In the laboratory, USb (6-coordinate) shows a bulk modulus of 62 GPa.

According to lab measurements, GaN (Fm-3m, rock-salt, high-pressure phase, zero-pressure value) has a bulk modulus of 248 GPa.